Calculated properties

formula & space group & method & incompressibility [GPa] \\
\hline
Mg3PtAl3Sn2 & P-62m & r2SCAN meta-GGA & 72 \\